Q: What does SevenNet-l3i5 (machine-learned potential) give for MgLa2P2 [P4/mbm]?
A: The unit cell volume (Z = 2) is 245.2 Å³ and the volume per atom is 24.52 Å³.